Simulation summary

Task: estimate the r²SCAN result for AlGe2TaO6 [R3].
Answer: volume of the conventional unit cell (hexagonal axes, Z = 3) 437.1 Å³

Task: estimate the r²SCAN result for Zn2Li2AsP [Cm].
Answer: unit cell volume 378.5 Å³, number of formula units Z 4 and volume per atom 15.77 Å³

Q: What does GGA-PBEsol give for Ir3Pd3GeSi2 [P-6]?
A: The volume of the conventional unit cell is 128.2 Å³ and the number of atoms in the cell is 9.

Q: What does r2SCAN+rVV10 give for Ta3Se2 [I4/mmm]?
A: The volume of the unit cell is 194.0 Å³, the number of formula units Z is 2 and the volume per atom is 19.40 Å³.

Q: What does r2SCAN+D3(BJ) give for Zr3V2S3Se7 [P3m1]?
A: The conventional cell volume is 336.4 Å³ and the number of formula units Z is 1.

Task: estimate the PET-OMat-S (machine-learned potential) result for B3 beryllium sulphide.
Answer: unit cell volume 116.0 Å³, number of formula units Z 4 and volume per atom 14.50 Å³

Q: What does r2SCAN+rVV10 give for BiSnAsTe [R-3m]?
A: The unit-cell volume (hexagonal axes, Z = 6) is 691.7 Å³.

Task: estimate the SevenNet-l3i5 (machine-learned potential) result for Y2GeSiO7 [Cm].
Answer: volume of the unit cell (22 atoms) 307.5 Å³ and volume per atom 13.98 Å³